Sc-Rh-Ni-In compound ScRhNiIn (F-43m); HSE; lowest q = 0 optical phonon frequency ν_opt (minus sign if imaginary) 127.7 cm⁻¹
Sr2SeH2 (I4/mmm); PET-OMAD-S (machine-learned potential); lowest q = 0 optical phonon frequency ν_opt (minus sign if imaginary) 86.80 cm⁻¹
PtGe (platinum germanide) (C2/m), at 2 GPa; r²SCAN; lowest q = 0 optical phonon frequency ν_opt (minus sign if imaginary) 50.89 cm⁻¹
BaSiF6 (R-3m), +2% [0001] uniaxial strain; r²SCAN; lowest q = 0 optical phonon frequency ν_opt (minus sign if imaginary) -27.91 cm⁻¹